Simulation summary

Rb2CuInCl6 (Fm-3m) / r²SCAN+rVV10 / density: 3.71 g/cm³ / ΔE vs. competing phases: 13 meV per atom / cohesive energy per atom: 3.31 eV/atom
tantalum oxynitride (I4_1md) / r²SCAN+rVV10 / density: 8.98 g/cm³ / cohesive energy per atom: 7.43 eV/atom
Sc3AsO6 (P-3) / r²SCAN+D4 / density: 3.90 g/cm³ / ΔE vs. competing phases: 49 meV per atom
NaMgSb (F-43m) / r2SCAN / density: 3.36 g/cm³ / ΔE vs. competing phases: 68 meV per atom / cohesive energy per atom: 2.37 eV/atom
BaPd2Ge (Pmmn) / r2SCAN / density: 7.43 g/cm³ / ΔE vs. competing phases: 23 meV per atom / cohesive energy per atom: 4.24 eV/atom / Fermi-level density of states: 0.38 per eV per atom
Na2ZnH4 (Cmcm) / r2SCAN / density: 2.17 g/cm³ / ΔE vs. competing phases: -24 meV per atom / cohesive energy per atom: 2.08 eV/atom
L21 Ni2ZrGa / r2SCAN / density: 8.30 g/cm³ / ΔE vs. competing phases: 66 meV per atom / cohesive energy per atom: 5.00 eV/atom / Fermi-level density of states: 0.80 per eV per atom
La2ZnNiO6 (R-3) / r²SCAN+U / density: 7.19 g/cm³ / ΔE vs. competing phases: 2 meV per atom